Computed values

| Formula | Space group | Case | Functional | Remark | Result |
|---|---|---|---|---|---|
| aluminum-oxygen glass (40 at.% Al and 60 at.% O) | - | point defect Br_i, site-to-site average | HSE | this method missed its lab check; a learned potential made the glass | vertical transition level (+1 → 0) relative to the valence band maximum 5.25 eV; E_CBM − ε_vert(+1→0) 0.22 eV; vertical transition level (0 → -1) relative to the valence band maximum 3.61 eV; E_CBM − ε_vert(0→-1) 1.86 eV |
| pyrochlore La2O7Sn2 | - | temperature: 300 | r²SCAN | - | r2SCAN Boltzmann-transport lattice thermal conductivity κl along the best-conducting direction at 300 K 7.06 W/mK; average LTC at 300 K excluding isotope scattering, from r2SCAN Boltzmann transport calculations 7.11 W/mK; proportion of heat-carrying phonon scattering due to four-phonon interactions in an r2SCAN BTE calculation at 300 K 5.0 %; phonon mean free path at 50% cumulative lattice thermal conductivity at 300 K (BTE, r2SCAN) 107.9 nm; lattice thermal conductivity along the a axis at 300 K from the Boltzmann transport equation with r2SCAN 7.06 W/mK; b-axis κl at T = 300 K obtained by solving the BTE with the r²SCAN functional 7.06 W/mK |
| rhombohedral Co4Fe | R-3m | - | r²SCAN | - | Fe-site Vzz -0.88 ×10²¹ V/m²; Fe-site field-gradient asymmetry parameter 0.00 |
| trigonal Li4SSe3 | P3m1 | [0001]–[11-20] shear strain: +5.4% | DFT-LDA | - | calculated band gap 0.26 eV |
| Ba4Sb2O | I4mm | - | r²SCAN+rVV10 | - | rms vibrational amplitude of barium along a single axis at T = 298 K 0.119 angstrom; rms vibrational amplitude of antimony along a single axis at T = 298 K 0.109 angstrom; rms vibrational amplitude of oxygen along a single axis at T = 298 K 0.120 angstrom |
| triclinic C7H11NO8Sr | P-1 | - | r²SCAN+rVV10 | - | H 1s electron count per atom (filled states) 0.5; H 1s-band center vs. VBM (occupied states) -5.96 eV |
| monoclinic Na2O7P2Pd | C2/c | absolute temperature 300 K | r²SCAN | - | lattice thermal conductivity κL of an individual 100 nm crystallite along the a axis 1.7 W/mK; intragranular κ_lat along the b axis (grain size 100 nm) 1.2 W/mK; κL ∥ c (within one 100 nm grain) 1.9 W/mK |
| cubic Fe2RhSi | F-43m | - | r²SCAN | - | L* (CIELAB colour) 81; CIE a* 0.00; yellowness (b*) 12; chroma (C*ab) 12 |